Simulation summary

[r²SCAN with HSE06 band edges] As2 Pt1 Si3 [P1, triclinic], nitrogen substituting for arsenic, 1a position (0.94, 0.56, 0.59), optimal growth conditions for forming this defect: defect formation energy of the 0 charge state for EF at the valence band edge = 1.80 eV
[HSE06 hybrid DFT] Al1 As1 N2 Ti4 [P-6m2, hexagonal]: DOS near EF (about ±0.2 eV) = 0.333 states/eV per atom